{"formula": "yttrium niobium sulfide (YNb₃S₆)", "sg": "P6₃/mcm, no. 193", "xc": "HSE06 + SOC", "undoped Seebeck coefficient (a, 600 K) [μV/K]": -12, "undoped Seebeck coefficient (a, 900 K) [μV/K]": 39}
{"formula": "NaAlP₂S₆", "sg": "Fdd2, no. 43", "xc": "DFT-r2SCAN", "electron density of states mass [m_e]": 1.4, "effective density of conduction states at 300 K [per cm³]": 4.3e+19, "distance to the next conduction band [eV]": 0.69, "hole mass [m_e]": 3.7, "hole density of states mass [m_e]": 8.1, "effective density of valence states at 300 K [per cm³]": 5.8e+20}
{"formula": "strontium nickel gallium silicide (Sr₂Ni₄Ga₃Si)", "sg": "P4̄m2, no. 115", "xc": "DFT-r2SCAN", "nearest neighbours (Ni–Ga) [Å]": 2.40, "nearest neighbours (Ni–Si) [Å]": 2.40, "nearest neighbours (Sr–Ni) [Å]": 3.20}
{"formula": "Eu₂RhPdGa₄ intermetallic", "sg": "Amm2, no. 38", "xc": "DFT-r2SCAN", "magnetisation [T]": 1.02, "spin polarisation at Fermi level [%]": 47}
{"formula": "MnSO₃·3H₂O", "sg": "P2₁2₁2₁, no. 19", "measured": "MnSO3(H2O)3 (gravegliaite, Pnma): density 2.39 g/cm³ (single crystal, calculated from X-ray cell)", "xc": "r2SCAN+U+rVV10", "energy above hull [meV/atom]": 30, "density [g/cm³]": 2.47}
{"formula": "Ba₃Nb₂O₅S₂", "sg": "I4/mmm, no. 139", "xc": "DFT-r2SCAN", "mean Bader basin volume (Ba) [Å³]": 22.5, "mean Bader basin volume (Nb) [Å³]": 10.8, "mean Bader basin volume (O) [Å³]": 13.0, "mean Bader basin volume (S) [Å³]": 28.1}
{"formula": "α-Tb₂S₃", "case": "Zr incorporated on the Tb sublattice (Zr_Tb), site 4c at 0.01 0.25 0.19", "xc": "DFT-HSE06", "remark": "4f levels left out", "transition level above valence band (+1/0) [eV]": 1.30, "transition level below conduction band (+1/0) [eV]": 0.02}
{"formula": "YCu₄Al intermetallic", "sg": "Cmmm, no. 65", "case": "(131) slab", "xc": "DFT-r2SCAN", "surface energy [J/m2]": 1.59}
{"formula": "La2ZrN2S2", "sg": "I4/mmm", "xc": "DFT-r2SCAN", "elastic constant (C11) [GPa]": 257, "elastic constant (C12) [GPa]": 97.9, "elastic constant (C13) [GPa]": 48.6, "elastic constant (C33) [GPa]": 184, "elastic constant (C44) [GPa]": 46.5, "elastic constant (C66) [GPa]": 100}
{"formula": "Ta2S", "sg": "Pbcm", "case": "Ta 4f core level, reference: tantalum, in space group 229", "xc": "DFT-r2SCAN", "binding energy from the Fermi level [eV]": 22.82, "binding energy shift [eV]": 1.22, "initial state part of the shift [eV]": 1.16, "screening part of the shift [eV]": 0.06}
{"formula": "Sr₂CaSbBr₂Cl", "sg": "P4/mmm, no. 123", "xc": "PBEsol+D3", "energy of formation [eV/atom]": -2.04}
{"formula": "GaN/Al0.875Ga0.125N on Al0.625Ga0.375N(0001)", "xc": "HSE06 + SOC", "remark": "this method failed a lab check: barrier for holes", "hole barrier from the first layer into the second [eV]": 0.675}
{"formula": "BaAg8", "sg": "Cmmm", "xc": "DFT-r2SCAN", "bulk modulus [GPa]": 61}
{"formula": "wurtzite AlN", "sg": "P63mc", "case": "B on Al's site next to Li on Al's site", "xc": "DFT-HSE06", "remark": "the host may rearrange around B_Al–Li_Al(+2); the host may rearrange around B_Al–Li_Al(+1)", "transition level above valence band (+2/+1) [eV]": 0.35, "transition level below conduction band (+2/+1) [eV]": 5.25}
{"formula": "magnesium iron tantalum oxide (Mg₂FeTaO₆)", "sg": "R3, no. 146", "xc": "r2SCAN+U", "energy above hull [meV/atom]": 29, "density [g/cm³]": 5.98, "formation energy with spin-orbit coupling [eV/atom]": -2.788}
{"formula": "hexagonal K₂GeF₆", "sg": "P6₃mc, no. 186", "xc": "r2SCAN + SOC", "valence spin splitting [meV]": 0.00, "conduction spin splitting [meV]": 0.00}